First-principles data

Co2SnP [Pmmn], tin-119 Mössbauer spectra / r2SCAN / Sn Mössbauer shift δ (w.r.t. CaSnO3 or SnO2) 1.82 mm/s / Sn Mössbauer ΔE_Q -0.64 mm/s / EFG tensor eigenvalue V_zz for Sn 7.43 ×10²¹ V/m² / η of the EFG at Sn 0.45
Sr2Ag2Sn [P4/mbm], tin-119 Mössbauer spectra / r2SCAN / Sn Mössbauer shift δ (w.r.t. CaSnO3 or SnO2) 2.11 mm/s / Sn Mössbauer ΔE_Q -0.27 mm/s / EFG tensor eigenvalue V_zz for Sn 3.30 ×10²¹ V/m² / η of the EFG at Sn 0.00
ScCo2Sn [P63/mmc], 119Sn Mössbauer spectrum / r2SCAN / Sn Mössbauer shift δ (w.r.t. CaSnO3 or SnO2) 1.32 mm/s / Sn Mössbauer ΔE_Q 0.54 mm/s / EFG tensor eigenvalue V_zz for Sn -6.28 ×10²¹ V/m² / η of the EFG at Sn 0.53
Fr3Sn2Br7 [I4/mmm], tin-119 Mössbauer spectra / r²SCAN+rVV10 / Sn Mössbauer shift δ (w.r.t. CaSnO3 or SnO2) 4.05 mm/s / Sn Mössbauer ΔE_Q 0.01 mm/s / EFG tensor eigenvalue V_zz for Sn -0.138 ×10²¹ V/m² / η of the EFG at Sn 0.00
CaAcSnN3 [Pmmn], tin-119 Mössbauer spectra / r2SCAN / Sn Mössbauer shift δ (w.r.t. CaSnO3 or SnO2) 1.03 mm/s / Sn Mössbauer ΔE_Q 0.59 mm/s / EFG tensor eigenvalue V_zz for Sn 6.16 ×10²¹ V/m² / η of the EFG at Sn 0.99
Ti4SnPN2 [P-6m2], tin-119 Mössbauer spectra / r2SCAN / Sn Mössbauer shift δ (w.r.t. CaSnO3 or SnO2) 2.00 mm/s / Sn Mössbauer ΔE_Q 2.24 mm/s / EFG tensor eigenvalue V_zz for Sn -27.0 ×10²¹ V/m² / η of the EFG at Sn 0.00
TlScSn2Br8 [P-1], tin-119 Mössbauer spectra / r²SCAN+rVV10 / Sn Mössbauer shift δ (w.r.t. CaSnO3 or SnO2) 3.92 mm/s / Sn Mössbauer ΔE_Q 1.00 mm/s / EFG tensor eigenvalue V_zz for Sn -11.6 ×10²¹ V/m² / η of the EFG at Sn 0.47
InGa2Sn2 [P4/mbm], tin-119 Mössbauer spectra / r2SCAN / Sn Mössbauer shift δ (w.r.t. CaSnO3 or SnO2) 2.54 mm/s / Sn Mössbauer ΔE_Q -0.56 mm/s / EFG tensor eigenvalue V_zz for Sn 6.58 ×10²¹ V/m² / η of the EFG at Sn 0.33
NdAuSn [P63mc], 119Sn Mössbauer spectrum / r2SCAN / Sn Mössbauer shift δ (w.r.t. CaSnO3 or SnO2) 1.80 mm/s / Sn Mössbauer ΔE_Q -0.66 mm/s / EFG tensor eigenvalue V_zz for Sn 7.96 ×10²¹ V/m² / η of the EFG at Sn 0.00
LiGdPtSn [F-43m], tin-119 Mössbauer spectra / r2SCAN / Sn Mössbauer shift δ (w.r.t. CaSnO3 or SnO2) 1.55 mm/s / Sn Mössbauer ΔE_Q 0.00 mm/s / EFG tensor eigenvalue V_zz for Sn -0.026 ×10²¹ V/m² / η of the EFG at Sn 0.00
Mn2TiSnO6 [R3], tin-119 Mössbauer spectra / r2SCAN / Sn Mössbauer shift δ (w.r.t. CaSnO3 or SnO2) 0.15 mm/s / Sn Mössbauer ΔE_Q -0.22 mm/s / EFG tensor eigenvalue V_zz for Sn 2.60 ×10²¹ V/m² / η of the EFG at Sn 0.00